Calculated properties

- YHS (space group P-6m2): DFT-r2SCAN volume 15.2 Å³/atom
- Na2AuBi3ZrS8 (space group C2/m): DFT-PBEsol volume 23.6 Å³/atom
- SrNiGeN (space group P4/nmm): SevenNet-0 (machine-learned potential) volume 16.6 Å³/atom
- BaLaMgTaN4 (space group P21/c): DFT-r2SCAN volume 16.4 Å³/atom
- TmPd2Si2 (space group I4/mmm): DFT-PBEsol volume 16.6 Å³/atom
- Nb3Mn3ZnGeSi (space group P-6): DFT-r2SCAN volume 15.2 Å³/atom
- CsSrScI6 (space group P312): rSCAN volume 53.1 Å³/atom
- LaMgAuAg (space group R3m): HSEsol volume 23.1 Å³/atom
- ScHfTi2P2 (space group I4mm): DFT-r2SCAN volume 16.3 Å³/atom
- K2PrNpO6 (space group Fm-3m): DFT-r2SCAN volume 16.8 Å³/atom
- Sr2YLaIr (space group P4/mmm): DFT-r2SCAN volume 39.0 Å³/atom
- Ta2AuMg (space group P4/mmm): PET-OMat-S (machine-learned potential) volume 18.3 Å³/atom
- PdRu (space group P-3m1): HSEsol volume 13.7 Å³/atom
- SrCaPb2TeS3 (space group Pm): r²SCAN-L volume 28.5 Å³/atom
- CuSn2O3 (space group I4/mmm): r²SCAN+rVV10 volume 12.7 Å³/atom
- TcIn26P26Se (space group F-43m): r²SCAN+rVV10 volume 25.5 Å³/atom
- ZrPd2Pt8 (space group C2/m): DFT-r2SCAN volume 15.6 Å³/atom
- LaCu5 (space group F-43m): r²SCAN-L volume 15.5 Å³/atom
- La2MgNiO6 (space group R-3): r²SCAN+U volume 11.4 Å³/atom
- Cu2CdGeTe4 (space group I-4): MACE-MPA-0+D3(BJ) (machine-learned potential) volume 28.5 Å³/atom
- LiTe2S (space group Cm): DFT-PBEsol volume 24.4 Å³/atom
- wolframite-type NiMoO4 (space group P2/c), -3% biaxial strain in the (001) plane: DFT-r2SCAN (remark: not the ground state) volume 10.1 Å³/atom
- PdTeIBr (space group P-1): r²SCAN+rVV10 volume 29.0 Å³/atom
- Fe9Se10 (space group P-1): DFT-r2SCAN volume 21.8 Å³/atom
- MgCd2ZnO4 (space group Imma): DFT-r2SCAN volume 11.3 Å³/atom
- MgGa2O4 (space group P4122): DFT-r2SCAN volume 10.1 Å³/atom
- Sc3In2N5 (space group C2/m): DFT-r2SCAN volume 11.9 Å³/atom
- GdRhTe (space group F-43m): DFT-r2SCAN volume 23.4 Å³/atom
- Y2PdTe (space group R-3m): DFT-HSE06 volume 27.0 Å³/atom
- C12H12Ag2N8Zn (space group P-421c): r²SCAN+rVV10 volume 10.8 Å³/atom
- CuScO3 (space group Pnma): r²SCAN+U+rVV10 volume 9.7 Å³/atom
- Ba5BiAs2 (space group I4/mcm): r²SCAN+rVV10 volume 39.5 Å³/atom